## MgScZr2, (110) film, about 9 Å thick, with Li for the outermost Mg
PBEsol results
vacuum work function: 3.47 eV